When half-Heusler PtTiGe is calculated with r2SCAN, the theoretical band gap is 1.09 eV. When K2C2O4·H2O (#15) is calculated with r2SCAN, the strongest infrared line is 3346 cm-1, the strongest infrared line's intensity is 2693 km/mol, the total infrared intensity is 7073 km/mol and the highest polar longitudinal frequency is 3407 cm-1. We ran r2SCAN+rVV10 on C2/m Zn2V2O7(111) on I41/amd HfSiO4(110) and found that its work of separation is 1.19 J/m², its shortest distance across is 1.95 Å and its interface dipole is -1.01 eV. We ran r2SCAN on Nb21Ta8 (#87) and found that its mean Bader basin volume (Ta) is 18.9 Å³ and its mean Bader basin volume (Nb) is 17.7 Å³.